Calculations on a strontium-site vacancy (V_Sr) in SrIn2P2 in P63/mmc (at the allowed chemical potentials that minimize its formation energy) with r2SCAN+rVV10 with HSE06 band edges (remark: further charges may be stable) yield a formation energy at the VBM for charge state -2 of 1.50 eV.
Calculations on V on Mg's site in Mg2PN3 in Cmc21 (in the growth that favours it most) with r2SCAN with HSE06 band edges yield a formation energy at the VBM for charge state +3 of -1.80 eV, a formation energy at the VBM for charge state +2 of -1.76 eV, a formation energy at the VBM for charge state 0 of 1.73 eV, a formation energy at the VBM for charge state -1 of 5.84 eV and a formation energy at the VBM for charge state -2 of 11.29 eV.
With r2SCAN with HSE06 band edges, we obtain for Ni on Cu's site in Cu3PSe2S2 in Pmn21 (site 4b at 0.25 0.34 0.46, in the growth that favours it most) a formation energy at the VBM for charge state 0 of 0.71 eV and a formation energy at the VBM for charge state -1 of 1.90 eV.
Calculations on a selenium-on-sulfur antisite defect (Se_S) in Ba2HfSe2S2 in I4/mmm (at the allowed chemical potentials that minimize its formation energy) with r2SCAN+rVV10 with HSE06 band edges (remark: further charges may be stable) yield a formation energy at the VBM for charge state 0 of 0.30 eV.